Computed values

Task: estimate the DFT (r2SCAN) result for PdPtGa2 intermetallic (P2_1).
Answer: electrons per atom (filled shells, Pd 4d) 9.3, band centre from the Fermi level (filled shells, Pd 4d) -3.50 eV, electrons per atom (filled shells, Pt 5d) 9.0, band centre from the Fermi level (filled shells, Pt 5d) -3.75 eV, electrons per atom (filled shells, Ga 4s) 1.1 and band centre from the Fermi level (filled shells, Ga 4s) -7.13 eV

Task: estimate the DFT (r2SCAN) result for BiInGeO5 (C2/c).
Answer: electrons per atom (filled shells, In 5p) 0.7, band centre from the valence band top (filled shells, In 5p) -3.30 eV, electrons per atom (filled shells, Ge 4s) 0.6, band centre from the valence band top (filled shells, Ge 4s) -6.67 eV, electrons per atom (filled shells, Ge 4p) 1.0 and band centre from the valence band top (filled shells, Ge 4p) -3.71 eV

Task: estimate the DFT (r2SCAN) result for Co7Pd intermetallic (P-6m2).
Answer: electrons per atom (filled shells, Co 3d) 7.7, band centre from the Fermi level (filled shells, Co 3d) -2.71 eV, electrons per atom (filled shells, Pd 4d) 9.3 and band centre from the Fermi level (filled shells, Pd 4d) -4.12 eV

Task: estimate the DFT (r2SCAN) result for Ba6Sr2RhPd intermetallic (Fm-3m).
Answer: electrons per atom (filled shells, Ba 5p) 6.0, band centre from the Fermi level (filled shells, Ba 5p) -14.17 eV, electrons per atom (filled shells, Rh 4d) 9.1, band centre from the Fermi level (filled shells, Rh 4d) -1.72 eV, electrons per atom (filled shells, Pd 4d) 9.7 and band centre from the Fermi level (filled shells, Pd 4d) -2.70 eV

Q: What does DFT (r2SCAN) give for NiAl5 intermetallic (P4/mmm)?
A: The electrons per atom (filled shells, Ni 3d) is 8.9, the band centre from the Fermi level (filled shells, Ni 3d) is -2.62 eV, the electrons per atom (filled shells, Al 3p) is 2.1 and the band centre from the Fermi level (filled shells, Al 3p) is -4.53 eV.

Q: What does DFT (r2SCAN) give for LaGaGe2 (lanthanum gallium germanide) (P4/mmm)?
A: The electrons per atom (filled shells, Ga 4p) is 1.7, the band centre from the Fermi level (filled shells, Ga 4p) is -3.33 eV, the electrons per atom (filled shells, Ge 4s) is 1.5, the band centre from the Fermi level (filled shells, Ge 4s) is -7.92 eV, the electrons per atom (filled shells, Ge 4p) is 2.5 and the band centre from the Fermi level (filled shells, Ge 4p) is -2.61 eV.

Task: estimate the DFT (r2SCAN) result for GaAlSn intermetallic (F-43m).
Answer: electrons per atom (filled shells, Ga 4s) 1.4, band centre from the Fermi level (filled shells, Ga 4s) -5.17 eV, electrons per atom (filled shells, Ga 4p) 1.7, band centre from the Fermi level (filled shells, Ga 4p) -3.96 eV, electrons per atom (filled shells, Al 3p) 2.1 and band centre from the Fermi level (filled shells, Al 3p) -4.52 eV

Task: estimate the DFT (r2SCAN) result for orthorhombic Cs2SO4.
Answer: electrons per atom (filled shells, Cs 5p) 6.0, band centre from the valence band top (filled shells, Cs 5p) -6.19 eV, electrons per atom (filled shells, S 3p) 1.2, band centre from the valence band top (filled shells, S 3p) -5.52 eV, electrons per atom (filled shells, O 2p) 5.0 and band centre from the valence band top (filled shells, O 2p) -2.29 eV

Task: estimate the r2SCAN+rVV10 result for C6H7AgN2O2S (P2_1/c).
Answer: electrons per atom (filled shells, Ag 4d) 9.8, band centre from the valence band top (filled shells, Ag 4d) -2.41 eV, electrons per atom (filled shells, C 2p) 2.9, band centre from the valence band top (filled shells, C 2p) -5.46 eV, electrons per atom (filled shells, O 2p) 4.8 and band centre from the valence band top (filled shells, O 2p) -3.73 eV

Task: estimate the r2SCAN+U result for Rb2NpBr4F2 (C2/m).
Answer: electrons per atom (filled shells, Br 4p) 5.5, band centre from the valence band top (filled shells, Br 4p) -1.53 eV, electrons per atom (filled shells, F 2p) 5.4 and band centre from the valence band top (filled shells, F 2p) -4.10 eV

Task: estimate the DFT (r2SCAN) result for Mg14GaBi intermetallic (Amm2).
Answer: electrons per atom (filled shells, Bi 6p) 4.3 and band centre from the Fermi level (filled shells, Bi 6p) -3.43 eV

Task: estimate the r2SCAN+rVV10 result for C6H16Br4CuN2 (P-1).
Answer: electrons per atom (filled shells, C 2p) 2.9, band centre from the valence band top (filled shells, C 2p) -5.31 eV, electrons per atom (filled shells, Br 4p) 5.6 and band centre from the valence band top (filled shells, Br 4p) -1.44 eV

Q: What does DFT (r2SCAN) give for FeRh4Zn2Si (iron rhodium zinc silicide) (P4/mmm)?
A: The electrons per atom (filled shells, Si 3p) is 2.9 and the band centre from the Fermi level (filled shells, Si 3p) is -4.89 eV.

Q: What does r2SCAN+rVV10 give for Cs2Ba2USe6 (C2/m)?
A: The electrons per atom (filled shells, Cs 5p) is 6.0, the band centre from the valence band top (filled shells, Cs 5p) is -8.05 eV, the electrons per atom (filled shells, Ba 5p) is 6.0, the band centre from the valence band top (filled shells, Ba 5p) is -12.18 eV, the electrons per atom (filled shells, U 6d) is 2.9 and the electrons per atom (filled shells, U 5f) is 2.8.

Q: What does DFT (r2SCAN) give for Ca2Rh5B4 (calcium rhodium boride) (Fmmm)?
A: The electrons per atom (filled shells, Rh 4d) is 8.3, the band centre from the Fermi level (filled shells, Rh 4d) is -3.13 eV, the electrons per atom (filled shells, B 2p) is 2.4 and the band centre from the Fermi level (filled shells, B 2p) is -3.83 eV.

Q: What does DFT (r2SCAN) give for NbNi12Ge3 (niobium nickel germanide) (P4/mmm)?
A: The electrons per atom (filled shells, Nb 4d) is 4.4, the band centre from the Fermi level (filled shells, Nb 4d) is -3.89 eV, the electrons per atom (filled shells, Ni 3d) is 8.9, the band centre from the Fermi level (filled shells, Ni 3d) is -2.27 eV, the electrons per atom (filled shells, Ge 4s) is 1.5 and the band centre from the Fermi level (filled shells, Ge 4s) is -10.04 eV.

Task: estimate the DFT (r2SCAN) result for Sr2Zn7Si (strontium zinc silicide) (P-4m2).
Answer: electrons per atom (filled shells, Zn 3d) 10, band centre from the Fermi level (filled shells, Zn 3d) -7.44 eV, electrons per atom (filled shells, Si 3p) 4.0 and band centre from the Fermi level (filled shells, Si 3p) -2.91 eV

Q: What does DFT (r2SCAN) give for Sc2Cu2In intermetallic (P4_2/mnm)?
A: The electrons per atom (filled shells, In 5p) is 2.8 and the band centre from the Fermi level (filled shells, In 5p) is -2.43 eV.

Q: What does r2SCAN+rVV10 give for Cs3PrEr2Te6 (C2/m)?
A: The electrons per atom (filled shells, Te 5p) is 4.8 and the band centre from the valence band top (filled shells, Te 5p) is -1.61 eV.

Q: What does DFT (r2SCAN) give for CaPt4P6 (calcium platinum phosphide) (C2/c)?
A: The electrons per atom (filled shells, Pt 5d) is 8.8, the band centre from the valence band top (filled shells, Pt 5d) is -3.91 eV, the electrons per atom (filled shells, P 3p) is 3.6 and the band centre from the valence band top (filled shells, P 3p) is -4.09 eV.

Task: estimate the r2SCAN+rVV10 result for K2BaNp2S7 (potassium barium neptunium sulfide) (I4/mmm).
Answer: electrons per atom (filled shells, K 3p) 6.0, band centre from the valence band top (filled shells, K 3p) -13.45 eV, electrons per atom (filled shells, Ba 5p) 6.0, band centre from the valence band top (filled shells, Ba 5p) -13.10 eV, electrons per atom (filled shells, Np 6d) 2.7 and electrons per atom (filled shells, Np 5f) 3.9

Task: estimate the DFT (r2SCAN) result for Ti5Sb3 (P63/mcm).
Answer: electrons per atom (filled shells, Ti 3d) 3.1, band centre from the Fermi level (filled shells, Ti 3d) -1.62 eV, electrons per atom (filled shells, Sb 5s) 1.5, band centre from the Fermi level (filled shells, Sb 5s) -10.63 eV, electrons per atom (filled shells, Sb 5p) 3.7 and band centre from the Fermi level (filled shells, Sb 5p) -4.05 eV

Q: What does DFT (r2SCAN) give for Ba2Pt4Ge3Sb (P-4m2)?
A: The electrons per atom (filled shells, Ba 5p) is 6.0, the band centre from the Fermi level (filled shells, Ba 5p) is -13.30 eV, the electrons per atom (filled shells, Pt 5d) is 9.1, the band centre from the Fermi level (filled shells, Pt 5d) is -3.46 eV, the electrons per atom (filled shells, Ge 4s) is 1.6 and the band centre from the Fermi level (filled shells, Ge 4s) is -8.69 eV.

Q: What does r2SCAN+rVV10 give for C12H12O4 (P2_1)?
A: The electrons per atom (filled shells, C 2p) is 2.7, the band centre from the valence band top (filled shells, C 2p) is -5.25 eV, the electrons per atom (filled shells, H 1s) is 0.6, the band centre from the valence band top (filled shells, H 1s) is -6.07 eV, the electrons per atom (filled shells, O 2p) is 4.7 and the band centre from the valence band top (filled shells, O 2p) is -4.39 eV.